Within PBEsol, TaNbN<sub>2</sub> (P4/mmm) is found to have a conventional cell volume of 41.98 Å³ and a number of formula units Z of 1.